Computed values

Crystal & Symmetry & Method & Remark & Result \\
\hline
Na5AgAs2 & R-3m & PET-OMat-S+D3(BJ) (machine-learned potential) & - & elastic constant C44 8.31 GPa; Poisson's ratio (Hill average) 0.306; longitudinal speed of sound in a polycrystal 3.749 km/s; transverse speed of sound in a polycrystal 1.983 km/s; elastic Debye temperature 233.3 K \\
Ta3V2CN4 & P-6m2, #187 & PET-OMat-S (machine-learned potential) & - & elastic constant C44 167.0 GPa; Poisson's ratio (Hill average) 0.241; longitudinal speed of sound in a polycrystal 7.251 km/s; transverse speed of sound in a polycrystal 4.236 km/s; elastic Debye temperature 644.7 K \\
Sc3PtNi2 & P4/mmm & MACE-MPA-0 (machine-learned potential) & - & elastic constant C44 44.10 GPa; Poisson's ratio (Hill average) 0.331; longitudinal speed of sound in a polycrystal 4.833 km/s; transverse speed of sound in a polycrystal 2.431 km/s; elastic Debye temperature 318.0 K \\
HfV2N & P4/nmm, #129 & DFT-PBEsol & doubtful: the cell is unstable against strain in DFT & elastic constant C44 30.08 GPa; Poisson's ratio (Hill average) 0.355; longitudinal speed of sound in a polycrystal 5.768 km/s; transverse speed of sound in a polycrystal 2.732 km/s; elastic Debye temperature 394.3 K \\
Hf5Fe4Zn & P4/mmm, #123 & DFT-PBEsol & - & elastic constant C44 65.77 GPa; Poisson's ratio (Hill average) 0.308; longitudinal speed of sound in a polycrystal 4.601 km/s; transverse speed of sound in a polycrystal 2.424 km/s; elastic Debye temperature 324.5 K \\
SrLa2Ni3Ag3 & P-62m, #189 & PET-OMat-S (machine-learned potential) & - & elastic constant C44 22.25 GPa; Poisson's ratio (Hill average) 0.421 \\
Ba2AuP & Fm-3m & PBEsol+D3 & - & elastic constant C44 23.22 GPa; Poisson's ratio (Hill average) 0.258; longitudinal speed of sound in a polycrystal 3.328 km/s; transverse speed of sound in a polycrystal 1.900 km/s; elastic Debye temperature 205.1 K \\